DFT results

- (1 0 0)-oriented half-Heusler PdSbY surface in F$\bar{4}$3m: the study of adsorption in HSE06 (starting from r2SCAN+rVV10's structures) (remark: at this coverage) E$_{ad}$ of H using HSE06 0.36 eV